Simulation summary

When MgBeSe₂ [Cm, no. 8] is calculated with r2SCAN, the C11 is 113 GPa, the C12 is 27.6 GPa, the C13 is 45.9 GPa, the C22 is 106 GPa, the C23 is 42.3 GPa and the C33 is 109 GPa.